First-principles data

Sr2PdHfO6 (P21/c, no. 14) | r2SCAN meta-GGA | isochoric heat capacity (50 K): 37 J/(mol K) | isochoric heat capacity (100 K): 97 J/(mol K) | isochoric heat capacity (200 K): 167 J/(mol K) | isochoric heat capacity (298 K): 200 J/(mol K) | isochoric heat capacity (600 K): 234 J/(mol K) | isochoric heat capacity (1000 K): 244 J/(mol K)
ScInTe3 (Cmc21, no. 36) | r2SCAN+rVV10 | isochoric heat capacity (50 K): 59.5 J/(mol K) | isochoric heat capacity (100 K): 96.5 J/(mol K) | isochoric heat capacity (200 K): 116.0 J/(mol K) | isochoric heat capacity (298 K): 120.5 J/(mol K) | isochoric heat capacity (600 K): 123.5 J/(mol K) | isochoric heat capacity (1000 K): 124.5 J/(mol K)
LaRhSi (P213, no. 198) | r2SCAN meta-GGA | isochoric heat capacity (50 K): 28.5 J/(mol K) | isochoric heat capacity (100 K): 48.0 J/(mol K) | isochoric heat capacity (200 K): 63.6 J/(mol K) | isochoric heat capacity (298 K): 69.0 J/(mol K) | isochoric heat capacity (600 K): 73.2 J/(mol K) | isochoric heat capacity (1000 K): 74.4 J/(mol K)
Al2CrS4 (I-4, no. 82) | r2SCAN meta-GGA | isochoric heat capacity (50 K): 32.9 J/(mol K) | isochoric heat capacity (100 K): 75.6 J/(mol K) | isochoric heat capacity (200 K): 127.4 J/(mol K) | isochoric heat capacity (298 K): 149.1 J/(mol K) | isochoric heat capacity (600 K): 167.3 J/(mol K) | isochoric heat capacity (1000 K): 172.2 J/(mol K)
Nd3Au3Bi4 (I-43d, no. 220) | r2SCAN+rVV10 | isochoric heat capacity (50 K): 149 J/(mol K) | isochoric heat capacity (100 K): 216 J/(mol K) | isochoric heat capacity (200 K): 240 J/(mol K) | isochoric heat capacity (298 K): 245 J/(mol K) | isochoric heat capacity (600 K): 248 J/(mol K) | isochoric heat capacity (1000 K): 249 J/(mol K)
BaFe2Se3 (Pmc21, no. 26) | r2SCAN+rVV10 | isochoric heat capacity (50 K): 60.6 J/(mol K) | isochoric heat capacity (100 K): 103.8 J/(mol K) | isochoric heat capacity (200 K): 133.8 J/(mol K) | isochoric heat capacity (298 K): 142.2 J/(mol K) | isochoric heat capacity (600 K): 147.6 J/(mol K) | isochoric heat capacity (1000 K): 148.8 J/(mol K)
ZnSn(BO3)2 (R-3, no. 148) | r2SCAN meta-GGA | isochoric heat capacity (50 K): 17 J/(mol K) | isochoric heat capacity (100 K): 56 J/(mol K) | isochoric heat capacity (200 K): 118 J/(mol K) | isochoric heat capacity (298 K): 156 J/(mol K) | isochoric heat capacity (600 K): 211 J/(mol K) | isochoric heat capacity (1000 K): 233 J/(mol K)
LiCoAsO4 (Pnma) | r2SCAN+U | isochoric heat capacity (50 K): 16.8 J/(mol K) | isochoric heat capacity (100 K): 53.9 J/(mol K) | isochoric heat capacity (200 K): 103.6 J/(mol K) | isochoric heat capacity (298 K): 130.2 J/(mol K) | isochoric heat capacity (600 K): 159.6 J/(mol K) | isochoric heat capacity (1000 K): 168.7 J/(mol K)
NbS3-I | r2SCAN+rVV10 | isochoric heat capacity (50 K): 13.6 J/(mol K) | isochoric heat capacity (100 K): 40.4 J/(mol K) | isochoric heat capacity (200 K): 72.8 J/(mol K) | isochoric heat capacity (298 K): 85.6 J/(mol K) | isochoric heat capacity (600 K): 95.6 J/(mol K) | isochoric heat capacity (1000 K): 98.4 J/(mol K)
Sc3In3ZrSe8 (R-3m, no. 166) | r2SCAN+rVV10 | isochoric heat capacity (50 K): 156 J/(mol K) | isochoric heat capacity (100 K): 274 J/(mol K) | isochoric heat capacity (200 K): 344 J/(mol K) | isochoric heat capacity (298 K): 360 J/(mol K) | isochoric heat capacity (600 K): 370 J/(mol K) | isochoric heat capacity (1000 K): 374 J/(mol K)
MgCo6P4 (P-6m2, no. 187) | r2SCAN meta-GGA | isochoric heat capacity (50 K): 24 J/(mol K) | isochoric heat capacity (100 K): 100 J/(mol K) | isochoric heat capacity (200 K): 198 J/(mol K) | isochoric heat capacity (298 K): 235 J/(mol K) | isochoric heat capacity (600 K): 264 J/(mol K) | isochoric heat capacity (1000 K): 271 J/(mol K)
CdAlIO6 (P-31c, no. 163) | r2SCAN meta-GGA | isochoric heat capacity (50 K): 22.5 J/(mol K) | isochoric heat capacity (100 K): 56.7 J/(mol K) | isochoric heat capacity (200 K): 117.9 J/(mol K) | isochoric heat capacity (298 K): 157.5 J/(mol K) | isochoric heat capacity (600 K): 202.5 J/(mol K) | isochoric heat capacity (1000 K): 216.0 J/(mol K)
C8H18BrLiN2O4 (Fdd2, no. 43) | r2SCAN+rVV10 | isochoric heat capacity (50 K): 82 J/(mol K) | isochoric heat capacity (100 K): 153 J/(mol K) | isochoric heat capacity (200 K): 241 J/(mol K) | isochoric heat capacity (298 K): 313 J/(mol K) | isochoric heat capacity (600 K): 496 J/(mol K) | isochoric heat capacity (1000 K): 636 J/(mol K)
CuCd2GaSe4 (I-42m, no. 121) | r2SCAN+rVV10 | isochoric heat capacity (50 K): 78.4 J/(mol K) | isochoric heat capacity (100 K): 140.8 J/(mol K) | isochoric heat capacity (200 K): 180.8 J/(mol K) | isochoric heat capacity (298 K): 190.4 J/(mol K) | isochoric heat capacity (600 K): 197.6 J/(mol K) | isochoric heat capacity (1000 K): 198.4 J/(mol K)
Rb4CdBr6 (R-3c, no. 167) | r2SCAN+rVV10 | isochoric heat capacity (50 K): 176 J/(mol K) | isochoric heat capacity (100 K): 242 J/(mol K) | isochoric heat capacity (200 K): 265 J/(mol K) | isochoric heat capacity (298 K): 271 J/(mol K) | isochoric heat capacity (600 K): 274 J/(mol K) | isochoric heat capacity (1000 K): 274 J/(mol K)
β-SbO2 (C2/c, no. 15) | r2SCAN meta-GGA | isochoric heat capacity (50 K): 0.34 k_B per atom | isochoric heat capacity (100 K): 0.94 k_B per atom | isochoric heat capacity (200 K): 1.80 k_B per atom | isochoric heat capacity (298 K): 2.27 k_B per atom | isochoric heat capacity (600 K): 2.77 k_B per atom | isochoric heat capacity (1000 K): 2.91 k_B per atom [lab value: Sb2O4 (phase not stated): heat capacity = 115 J/(mol K) (298 K)]
Ba3LaYS6 (R-3c) | r2SCAN+rVV10 | isochoric heat capacity (50 K): 91 J/(mol K) | isochoric heat capacity (100 K): 180 J/(mol K) | isochoric heat capacity (200 K): 242 J/(mol K) | isochoric heat capacity (298 K): 258 J/(mol K) | isochoric heat capacity (600 K): 271 J/(mol K) | isochoric heat capacity (1000 K): 273 J/(mol K)
Zn3GaCr8S16 (R3m, no. 160) | r2SCAN meta-GGA | isochoric heat capacity (50 K): 90 J/(mol K) | isochoric heat capacity (100 K): 291 J/(mol K) | isochoric heat capacity (200 K): 532 J/(mol K) | isochoric heat capacity (298 K): 613 J/(mol K) | isochoric heat capacity (600 K): 675 J/(mol K) | isochoric heat capacity (1000 K): 689 J/(mol K)
Sc3TlB (Pm-3m, no. 221) | r2SCAN meta-GGA | isochoric heat capacity (50 K): 38.5 J/(mol K) | isochoric heat capacity (100 K): 70.5 J/(mol K) | isochoric heat capacity (200 K): 99.5 J/(mol K) | isochoric heat capacity (298 K): 111.0 J/(mol K) | isochoric heat capacity (600 K): 121.0 J/(mol K) | isochoric heat capacity (1000 K): 123.0 J/(mol K)
Cs5GeAs3 (Pnma, no. 62) | r2SCAN+rVV10 | isochoric heat capacity (50 K): 144.9 J/(mol K) | isochoric heat capacity (100 K): 191.7 J/(mol K) | isochoric heat capacity (200 K): 214.2 J/(mol K) | isochoric heat capacity (298 K): 219.6 J/(mol K) | isochoric heat capacity (600 K): 223.2 J/(mol K) | isochoric heat capacity (1000 K): 224.1 J/(mol K)
Mg4NiO5 (C2/m, no. 12) | r2SCAN+U | isochoric heat capacity (50 K): 6 J/(mol K) | isochoric heat capacity (100 K): 46 J/(mol K) | isochoric heat capacity (200 K): 138 J/(mol K) | isochoric heat capacity (298 K): 186 J/(mol K) | isochoric heat capacity (600 K): 231 J/(mol K) | isochoric heat capacity (1000 K): 243 J/(mol K)
CaVO2 (R-3m, no. 166) | r2SCAN+U | isochoric heat capacity (50 K): 4.8 J/(mol K) | isochoric heat capacity (100 K): 26.4 J/(mol K) | isochoric heat capacity (200 K): 63.6 J/(mol K) | isochoric heat capacity (298 K): 80.0 J/(mol K) | isochoric heat capacity (600 K): 94.4 J/(mol K) | isochoric heat capacity (1000 K): 97.6 J/(mol K)
Hg3(BO3)2 (R-3c) | r2SCAN+rVV10 | isochoric heat capacity (50 K): 63 J/(mol K) | isochoric heat capacity (100 K): 104 J/(mol K) | isochoric heat capacity (200 K): 154 J/(mol K) | isochoric heat capacity (298 K): 187 J/(mol K) | isochoric heat capacity (600 K): 238 J/(mol K) | isochoric heat capacity (1000 K): 258 J/(mol K)
Ba5TeSe4 (Immm) | r2SCAN+rVV10 | isochoric heat capacity (50 K): 141 J/(mol K) | isochoric heat capacity (100 K): 213 J/(mol K) | isochoric heat capacity (200 K): 239 J/(mol K) | isochoric heat capacity (298 K): 245 J/(mol K) | isochoric heat capacity (600 K): 248 J/(mol K) | isochoric heat capacity (1000 K): 249 J/(mol K)
RbErO2 (R-3m, no. 166) | r2SCAN meta-GGA | isochoric heat capacity (50 K): 23.6 J/(mol K) | isochoric heat capacity (100 K): 47.6 J/(mol K) | isochoric heat capacity (200 K): 75.6 J/(mol K) | isochoric heat capacity (298 K): 86.8 J/(mol K) | isochoric heat capacity (600 K): 96.0 J/(mol K) | isochoric heat capacity (1000 K): 98.4 J/(mol K)
MnSn(PO4)2 (P21/m, no. 11) | r2SCAN+U | isochoric heat capacity (50 K): 28 J/(mol K) | isochoric heat capacity (100 K): 80 J/(mol K) | isochoric heat capacity (200 K): 152 J/(mol K) | isochoric heat capacity (298 K): 197 J/(mol K) | isochoric heat capacity (600 K): 259 J/(mol K) | isochoric heat capacity (1000 K): 283 J/(mol K)
Y3InO6 (Cmc21, no. 36) | r2SCAN meta-GGA | isochoric heat capacity (50 K): 30 J/(mol K) | isochoric heat capacity (100 K): 84 J/(mol K) | isochoric heat capacity (200 K): 163 J/(mol K) | isochoric heat capacity (298 K): 201 J/(mol K) | isochoric heat capacity (600 K): 235 J/(mol K) | isochoric heat capacity (1000 K): 244 J/(mol K)
FeAuF6 (R-3) | r2SCAN+U | isochoric heat capacity (50 K): 36.8 J/(mol K) | isochoric heat capacity (100 K): 87.2 J/(mol K) | isochoric heat capacity (200 K): 145.6 J/(mol K) | isochoric heat capacity (298 K): 170.4 J/(mol K) | isochoric heat capacity (600 K): 191.2 J/(mol K) | isochoric heat capacity (1000 K): 196.8 J/(mol K)
Hf3AlN (Cmcm, no. 63) | r2SCAN meta-GGA | isochoric heat capacity (50 K): 30.0 J/(mol K) | isochoric heat capacity (100 K): 64.5 J/(mol K) | isochoric heat capacity (200 K): 96.0 J/(mol K) | isochoric heat capacity (298 K): 109.0 J/(mol K) | isochoric heat capacity (600 K): 120.5 J/(mol K) | isochoric heat capacity (1000 K): 123.0 J/(mol K) [lab value: Hf3AlN (phase not stated): heat capacity = 124 J/(mol K) (ceramic, 298 K)]
InGa3Sb4 (P-43m) | r2SCAN+rVV10 | isochoric heat capacity (50 K): 77.6 J/(mol K) | isochoric heat capacity (100 K): 140.8 J/(mol K) | isochoric heat capacity (200 K): 180.8 J/(mol K) | isochoric heat capacity (298 K): 190.4 J/(mol K) | isochoric heat capacity (600 K): 197.6 J/(mol K) | isochoric heat capacity (1000 K): 198.4 J/(mol K)
Nb2RuB2 (P4/mnc) | r2SCAN meta-GGA | isochoric heat capacity (50 K): 12.0 J/(mol K) | isochoric heat capacity (100 K): 43.0 J/(mol K) | isochoric heat capacity (200 K): 80.5 J/(mol K) | isochoric heat capacity (298 K): 99.0 J/(mol K) | isochoric heat capacity (600 K): 117.0 J/(mol K) | isochoric heat capacity (1000 K): 122.0 J/(mol K)
ReGaSi (P4/nmm, no. 129) | r2SCAN meta-GGA | isochoric heat capacity (50 K): 11.1 J/(mol K) | isochoric heat capacity (100 K): 35.1 J/(mol K) | isochoric heat capacity (200 K): 58.5 J/(mol K) | isochoric heat capacity (298 K): 66.3 J/(mol K) | isochoric heat capacity (600 K): 72.6 J/(mol K) | isochoric heat capacity (1000 K): 74.1 J/(mol K)